Calculated properties

- interface between Y3Si5 and Si (001), with segregated Ge: DFT-r2SCAN interfacial energy γ 1.05 J/m2
- interface between LaRh2 and c-BN (110): DFT-r2SCAN interfacial energy γ 3.37 J/m2
- interface between TiCu2Al and diamond (001): DFT-r2SCAN interfacial energy γ 3.51 J/m2
- interface between Sn and GaAs (110): DFT-r2SCAN interfacial energy γ 0.55 J/m2
- HfSn on GaAs(001): DFT-r2SCAN interfacial energy γ 0.26 J/m2
- interface between NiGa and Ge (001): DFT-r2SCAN interfacial energy γ 0.88 J/m2
- interface between Zr2Cu and InGaAs2 (110): DFT-r2SCAN interfacial energy γ -1.35 J/m2
- CuGa2 on AlGaAs2(001): DFT-r2SCAN interfacial energy γ 0.83 J/m2
- Sc2Pt on 6H-SiC(0001): DFT-r2SCAN interfacial energy γ 1.25 J/m2
- interface between V and AlGaN2 (000-1): DFT-r2SCAN interfacial energy γ -0.42 J/m2
- interface between Os and BAs (001): DFT-r2SCAN interfacial energy γ 1.73 J/m2
- interface between AuGa2 and GaN (000-1): DFT-r2SCAN interfacial energy γ 1.57 J/m2
- interface between Ni2In3 and Si (001): DFT-r2SCAN interfacial energy γ 0.64 J/m2
- interface between In and α-Ga2O3 (0001): DFT-r2SCAN interfacial energy γ 0.83 J/m2
- interface between YRh2 and GaN (000-1): DFT-r2SCAN interfacial energy γ 0.82 J/m2
- interface between Nb5Si3 and GaN (000-1): DFT-r2SCAN interfacial energy γ 1.84 J/m2